C$_{14}$H$_{14}$O$_3$ (P2$_1$, #4)
functional: r2SCAN+rVV10
energy above hull: 158 meV/atom
cohesive energy: 5.05 eV/atom
density: 1.36 g/cm³

Cd4Al6O12Te (I-43m)
functional: r²SCAN
energy above hull: 0.0 meV/atom
cohesive energy: 5.25 eV/atom
density: 4.27 g/cm³
formation energy with spin-orbit coupling: -2.548 eV/atom